Calculated properties

Tm5Pb3Ge (C2/m) by r²SCAN → density 10.54 g cm⁻³, energy above the convex hull of competing phases 8 meV/atom, density of states at the Fermi level 0.34 per eV per atom
PbGe3Si (Imm2) by GGA-PBEsol → lowest optical phonon frequency at Γ (imaginary shown as negative) 29.11 cm⁻¹